Calculated properties

[r²SCAN+U] NaDyNiWO6 in P21: O a-axis RMS displacement at 298 K = 0.079 Å, root mean square displacement (RMSD) of O along the crystallographic b axis at 298 K = 0.079 Å, rms thermal displacement of O atoms parallel to c at 298 K = 0.079 Å
[r²SCAN] SrSnS3 in Pnma: S a-axis RMS displacement at 298 K = 0.097 Å, root mean square displacement (RMSD) of S along the crystallographic b axis at 298 K = 0.091 Å, rms thermal displacement of S atoms parallel to c at 298 K = 0.093 Å
[r²SCAN] CuGa5Se8 in P-42m, no. 111: rms thermal displacement of Cu atoms parallel to c at 298 K = 0.125 Å, rms thermal displacement of Cu atoms normal to the c axis at 298 K = 0.135 Å, rms thermal displacement of Ga atoms parallel to c at 298 K = 0.103 Å, rms thermal displacement of Ga atoms normal to the c axis at 298 K = 0.100 Å, rms thermal displacement of Se atoms parallel to c at 298 K = 0.098 Å, rms thermal displacement of Se atoms normal to the c axis at 298 K = 0.101 Å
[r²SCAN+U] BaYMn2O5 in P4/nmm: rms thermal displacement of O atoms parallel to c at 298 K = 0.102 Å, rms thermal displacement of O atoms normal to the c axis at 298 K = 0.084 Å